Simulation summary

1. Ba1 N6 (P21/m, monoclinic): DFT-PBE unit cell volume (14 atoms) 235.8 Å³, volume per atom 16.84 Å³
2. I3 Tl1 (Pmma, orthorhombic): r2SCAN+rVV10 unit cell volume (8 atoms) 324.9 Å³
3. In1 O6 Sc2 Y1 (R3, rhombohedral): DFT (LDA) volume of the conventional unit cell (hexagonal axes) 361.6 Å³, number of formula units Z 3, volume per atom 12.05 Å³
4. C2 Ge1 Si1 (P3m1, trigonal): DFT (LDA) unit cell volume 85.99 Å³, number of formula units Z 2
5. As1 Cl2 Ga1 Ge2 H2 (P3m1, trigonal): r2SCAN+rVV10 volume of the unit cell (Z = 1) 173.2 Å³
6. ordered Sn0.25Ge0.75 (P-4m2, tetragonal): GFN1-xTB (tight binding) volume of the unit cell 104.3 Å³, number of atoms in the cell 4, volume per atom 26.07 Å³
7. Mg1 O4 S1 (Pc, monoclinic): DFT-PBE volume of the unit cell (12 atoms) 212.6 Å³
8. Li2H8AsPC2O6 (P21, monoclinic): rVV10 unit-cell volume (Z = 2) 410.6 Å³
9. Tl2Ca2Te3 (R-3m): DFT-r2SCAN unit cell volume (hexagonal axes, Z = 3) 726.8 Å³
10. In2 N1 P1 (P-4m2, tetragonal): PBE+D3(BJ) cell volume V (Z = 1) 81.83 Å³
11. 2H-LaBr2: r2SCAN+rVV10 volume of the unit cell 201.1 Å³, number of atoms in the cell 6
12. Ba2 Ir2 O3 S1 (Pm, monoclinic): MACE-MPA-0 (machine-learned potential) volume of the unit cell (8 atoms) 155.1 Å³
13. Mo: SG4 conventional cell volume (2 atoms) 30.70 Å³
14. I-AuBr (I41/amd, tetragonal): DFT (LDA) (remark: doubtful: it relaxed to a cell whose proportions differ from the given one's by over 8%) unit cell volume (Z = 8) 390.5 Å³
15. Hf1 Ni1 Pt2 (P4/mmm, tetragonal): optB88-vdW unit-cell volume (4 atoms) 61.38 Å³
16. Fe3 O4 (Pmma, orthorhombic): r2SCAN+U unit-cell volume (14 atoms) 154.1 Å³
17. Ir1 Na1 O4 Rb1 (Cm, monoclinic): DFT-r2SCAN conventional cell volume (Z = 4) 485.5 Å³
18. Fe1 Mn1 Nb4 Ta4 (Cmmm, orthorhombic): DFT-HSE06 volume of the conventional unit cell (20 atoms) 326.7 Å³
19. Ga4 Pt1 Ru2 (I4/mmm, tetragonal): DFT-HSE06 cell volume V (14 atoms) 212.0 Å³
20. rock-salt RbF: DFT (LDA) volume of the conventional unit cell 162.1 Å³, number of formula units Z 4
21. Ga6 Ni5 (Immm, orthorhombic): DFT-r2SCAN cell volume (22 atoms) 277.6 Å³, volume per atom 12.62 Å³
22. Ba3 S7 Ta2 (Cmmm, orthorhombic): r2SCAN+rVV10 unit cell volume 576.0 Å³, number of atoms in the cell 24
23. Be1 Ge2 P4 Pb1 (I-4, tetragonal): DFT-r2SCAN unit cell volume (Z = 2) 344.1 Å³
24. In1 S2 Y1 (R3m, rhombohedral): MACE-MPA-0 (machine-learned potential) unit cell volume (hexagonal axes, 12 atoms) 315.0 Å³
25. Ni1 Si4 Ti3 (Pm, monoclinic): DFT-PBEsol volume of the conventional unit cell (Z = 1) 110.0 Å³
26. Ag1 Ca2 Pd3 Sn4 (P-4m2, tetragonal): DFT-r2SCAN cell volume V (Z = 1) 227.2 Å³, volume per atom 22.72 Å³
27. L10 PdPt: DFT-PBEsol unit cell volume (Z = 1) 29.45 Å³
28. Pd1 S4 Sn1 (C2/m, monoclinic): rVV10 (remark: doubtful: it relaxed to a cell whose proportions differ from the given one's by over 8%) volume of the unit cell (12 atoms) 255.3 Å³
29. Y1 Zn5 (P6/mmm, hexagonal): DFT-PBE cell volume V 101.2 Å³, number of formula units Z 1
30. B2 TiAl: DFT-PBE unit cell volume (Z = 1) 32.38 Å³
31. RaMnGaN4 (I-4): DFT-r2SCAN unit cell volume (Z = 2) 240.0 Å³
32. Ca2 N2 Zn1 (I4/mmm, tetragonal): PET-MAD-S 1.6 (machine-learned potential) volume of the unit cell (10 atoms) 159.4 Å³